DFT results

When glassy Ge14Sb16Se53Te17 is calculated with r²SCAN+rVV10 (remark: a learned potential made the glass; this method failed its lab check; its conductivities tend to be low), the Allen-Feldman thermal conductivity (600 K) is 0.138 W/(m K).

We ran r²SCAN+rVV10 on glassy Hf0.93La0.07OxNy (N/(N+O) = 0.35) (remark: a learned potential made the glass; this method failed its lab check; its conductivities tend to be low) and found that its Allen-Feldman thermal conductivity (100 K) is 0.413 W/(m K), its Allen-Feldman thermal conductivity (150 K) is 0.559 W/(m K), its Allen-Feldman thermal conductivity (200 K) is 0.671 W/(m K), its Allen-Feldman thermal conductivity (250 K) is 0.754 W/(m K), its Allen-Feldman thermal conductivity (400 K) is 0.889 W/(m K) and its Allen-Feldman thermal conductivity (500 K) is 0.931 W/(m K).

We ran r²SCAN+rVV10 on glassy La0.89Al0.11O1.5 (remark: a learned potential made the glass; this method failed its lab check; its conductivities tend to be low) and found that its Allen-Feldman thermal conductivity (100 K) is 0.437 W/(m K), its Allen-Feldman thermal conductivity (150 K) is 0.562 W/(m K), its Allen-Feldman thermal conductivity (200 K) is 0.638 W/(m K), its Allen-Feldman thermal conductivity (250 K) is 0.686 W/(m K), its Allen-Feldman thermal conductivity (400 K) is 0.753 W/(m K) and its Allen-Feldman thermal conductivity (500 K) is 0.772 W/(m K).

We ran r²SCAN+rVV10 on glassy Si0.67La0.2Zr0.13OxNy (N/(N+O) = 0.35) (remark: a learned potential made the glass; this method failed its lab check; its conductivities tend to be low) and found that its Allen-Feldman thermal conductivity (100 K) is 0.362 W/(m K), its Allen-Feldman thermal conductivity (150 K) is 0.512 W/(m K), its Allen-Feldman thermal conductivity (200 K) is 0.623 W/(m K), its Allen-Feldman thermal conductivity (250 K) is 0.704 W/(m K), its Allen-Feldman thermal conductivity (400 K) is 0.849 W/(m K) and its Allen-Feldman thermal conductivity (500 K) is 0.900 W/(m K).

When glassy HfOxNy (N/(N+O) = 0.46) is calculated with r²SCAN+rVV10 (remark: a learned potential made the glass; this method failed its lab check; its conductivities tend to be low), the Allen-Feldman thermal conductivity (600 K) is 0.912 W/(m K).

We ran r²SCAN+rVV10 on glassy C0.94Si0.06 (2.103 g/cc) (remark: a learned potential made the glass; this method failed its lab check; its conductivities tend to be low) and found that its Allen-Feldman thermal conductivity (600 K) is 2.12 W/(m K).

We ran r²SCAN+rVV10 on glassy Zr0.58Hf0.27La0.15OxNy (N/(N+O) = 0.28) (remark: a learned potential made the glass; this method failed its lab check; its conductivities tend to be low) and found that its Allen-Feldman thermal conductivity (600 K) is 0.986 W/(m K).

We ran r²SCAN+rVV10 on glassy Si0.61Sr0.2Al0.19O1.705 (remark: a learned potential made the glass; this method failed its lab check; its conductivities tend to be low) and found that its Allen-Feldman thermal conductivity (100 K) is 0.400 W/(m K), its Allen-Feldman thermal conductivity (150 K) is 0.542 W/(m K), its Allen-Feldman thermal conductivity (200 K) is 0.641 W/(m K), its Allen-Feldman thermal conductivity (250 K) is 0.713 W/(m K), its Allen-Feldman thermal conductivity (400 K) is 0.841 W/(m K) and its Allen-Feldman thermal conductivity (500 K) is 0.887 W/(m K).

We ran r²SCAN+rVV10 on glassy Hf0.7La0.23Al0.07OxNy (N/(N+O) = 0.43) (remark: a learned potential made the glass; this method failed its lab check; its conductivities tend to be low) and found that its Allen-Feldman thermal conductivity (600 K) is 0.855 W/(m K).

When glassy Ga0.5Ge0.3W0.2O1.95 is calculated with r²SCAN+rVV10 (remark: a learned potential made the glass; this method failed its lab check; its conductivities tend to be low), the Allen-Feldman thermal conductivity (100 K) is 0.340 W/(m K), the Allen-Feldman thermal conductivity (150 K) is 0.437 W/(m K), the Allen-Feldman thermal conductivity (200 K) is 0.498 W/(m K), the Allen-Feldman thermal conductivity (250 K) is 0.541 W/(m K), the Allen-Feldman thermal conductivity (400 K) is 0.613 W/(m K) and the Allen-Feldman thermal conductivity (500 K) is 0.637 W/(m K).

We ran r²SCAN+rVV10 on glassy Si0.65Al0.18Ti0.11Zr0.06O1.91 (remark: a learned potential made the glass; this method failed its lab check; its conductivities tend to be low) and found that its Allen-Feldman thermal conductivity (100 K) is 0.442 W/(m K), its Allen-Feldman thermal conductivity (150 K) is 0.608 W/(m K), its Allen-Feldman thermal conductivity (200 K) is 0.723 W/(m K), its Allen-Feldman thermal conductivity (250 K) is 0.805 W/(m K), its Allen-Feldman thermal conductivity (400 K) is 0.954 W/(m K) and its Allen-Feldman thermal conductivity (500 K) is 1.01 W/(m K).

We ran r²SCAN+rVV10 on amorphous Si84C16 at 2.512 g/cm³ (remark: a learned potential made the glass; this method failed its lab check; its conductivities tend to be low) and found that its Allen-Feldman thermal conductivity (600 K) is 0.842 W/(m K).

When glassy Si0.61La0.39O1.805 is calculated with r²SCAN+rVV10 (remark: a learned potential made the glass; this method failed its lab check; its conductivities tend to be low), the Allen-Feldman thermal conductivity (600 K) is 0.755 W/(m K).

When glassy Al0.68Hf0.19Si0.13O1.66 is calculated with r²SCAN+rVV10 (remark: a learned potential made the glass; this method failed its lab check; its conductivities tend to be low), the Allen-Feldman thermal conductivity (600 K) is 1.25 W/(m K).

When glassy Ge33S11Sb26Te30 is calculated with r²SCAN+rVV10 (remark: a learned potential made the glass; this method failed its lab check; its conductivities tend to be low), the Allen-Feldman thermal conductivity (100 K) is 0.153 W/(m K), the Allen-Feldman thermal conductivity (150 K) is 0.160 W/(m K), the Allen-Feldman thermal conductivity (200 K) is 0.163 W/(m K), the Allen-Feldman thermal conductivity (250 K) is 0.164 W/(m K), the Allen-Feldman thermal conductivity (400 K) is 0.166 W/(m K) and the Allen-Feldman thermal conductivity (500 K) is 0.166 W/(m K).

We ran r²SCAN+rVV10 on glassy Al0.84La0.08Si0.08O1.54 (remark: a learned potential made the glass; this method failed its lab check; its conductivities tend to be low) and found that its Allen-Feldman thermal conductivity (100 K) is 0.487 W/(m K), its Allen-Feldman thermal conductivity (150 K) is 0.766 W/(m K), its Allen-Feldman thermal conductivity (200 K) is 0.980 W/(m K), its Allen-Feldman thermal conductivity (250 K) is 1.14 W/(m K), its Allen-Feldman thermal conductivity (400 K) is 1.41 W/(m K) and its Allen-Feldman thermal conductivity (500 K) is 1.49 W/(m K).